DFT results

[HSE06] Ba2Pt2Al3 (space group C2/m): unit cell volume = 336.3 Å³, number of formula units Z = 2
[PET-MAD-S 1.6 (machine-learned potential)] Ga2Te3 (space group Imm2): unit cell volume = 319.5 Å³, number of atoms in the cell = 10, volume per atom = 31.95 Å³
[r²SCAN] monoclinic In3PAs2 (space group Cm, #8): unit cell volume (12 atoms) = 330.5 Å³
[r2SCAN+rVV10] MgAl2Se4 (space group I-4): unit cell volume = 351.7 Å³, number of atoms in the cell = 14
[HSE06] cubic Cu2As (space group Fm-3m, #225): unit cell volume (Z = 4) = 184.6 Å³
[rev-vdW-DF2] trigonal Ge2InGaTe5 (space group P3m1, #156): unit cell volume (Z = 1) = 253.8 Å³
[r²SCAN] Cd2STe (space group Pmn21): unit cell volume = 239.1 Å³, number of atoms in the cell = 8
[r²SCAN] rhombohedral NiCo3Zr2 (space group R-3m, #166): unit cell volume (hexagonal axes) = 252.2 Å³, number of atoms in the cell = 18
[PBEsol] tetragonal RhTiHf2 (space group P4/mmm, #123): unit cell volume (Z = 1) = 71.28 Å³
[SevenNet-l3i5 (machine-learned potential)] orthorhombic Cd2OFCl (space group Cmme, #67): unit cell volume = 481.5 Å³, number of formula units Z = 4
[r²SCAN] HfTiO4 (space group P21212): unit cell volume = 134.8 Å³, number of atoms in the cell = 12
[PET-OMAD-S (machine-learned potential)] HP2-SiS2: unit cell volume = 794.1 Å³, number of atoms in the cell = 36
[PBE+D3(BJ)] TaTe2 (space group R-3m): unit cell volume (hexagonal axes, 9 atoms) = 232.7 Å³
[PBEsol] SiGe (space group Cm): unit cell volume (12 atoms) = 255.4 Å³, volume per atom = 21.29 Å³
[PBEsol] hexagonal Al2InP2As (space group P63mc, #186): unit cell volume = 273.4 Å³, number of formula units Z = 2
[r2SCAN+U] monoclinic Cu2La2O5 (space group C2/c, #15): unit cell volume = 1400 Å³, number of atoms in the cell = 108
[SCAN] cubic Pt2Hg2O7 (space group Fd-3m, #227): unit cell volume = 1050 Å³, number of formula units Z = 8, volume per atom = 11.93 Å³
[r²SCAN] orthorhombic Rh5Fe2Si (space group Pbam, #55): unit cell volume = 212.8 Å³, number of atoms in the cell = 16, volume per atom = 13.30 Å³
[r²SCAN] β-HgS (space group F-43m, #216): unit cell volume (Z = 4) = 210.7 Å³
[PET-OMat-S (machine-learned potential)] orthorhombic SnIn2Ni6Sb (space group Pmm2, #25): unit cell volume = 158.3 Å³, number of atoms in the cell = 10
[SevenNet-l3i5 (machine-learned potential)] monoclinic CrNb3 (space group C2/m, #12) (remark: doubtful: it relaxed to a cell whose proportions differ from the given one's by over 8%): unit cell volume = 134.9 Å³, number of atoms in the cell = 8
[TPSS] ScMo5 (space group P4/mmm): unit cell volume (6 atoms) = 98.28 Å³
[PBEsol] tetragonal La5P4S (space group I4/mmm, #139): unit cell volume (20 atoms) = 525.5 Å³
[PBEsol] Sr4HfZr3O12 (space group P4/m): unit cell volume (20 atoms) = 273.3 Å³
[PBE] orthorhombic LiNaC2 (space group Imm2, #44): unit cell volume = 124.2 Å³, number of atoms in the cell = 8
[r²SCAN] rhombohedral TiBe2SrO5 (space group R3m, #160): unit cell volume (hexagonal axes, 54 atoms) = 550.8 Å³
[MS0] cubic MoLiNa2F6 (space group Fm-3m, #225): unit cell volume = 503.4 Å³, number of formula units Z = 4
[PET-OMat-S (machine-learned potential)] rhombohedral Ga4InSb2As3 (space group R3m, #160): unit cell volume (hexagonal axes) = 824.7 Å³, number of atoms in the cell = 30
[PBEsol] cubic MoPbO3: unit cell volume = 62.74 Å³, number of formula units Z = 1
[r²SCAN] tetragonal PdNi7Si4 (space group I-42m, #121): unit cell volume = 301.6 Å³, number of atoms in the cell = 24
[r²SCAN] rhombohedral Ga2Zn5Cu5 (space group R-3m, #166): unit cell volume (hexagonal axes) = 492.1 Å³, number of formula units Z = 3
[r2SCAN+rVV10] alpha-SnS (space group Pnma, #62): unit cell volume = 196.5 Å³, number of atoms in the cell = 8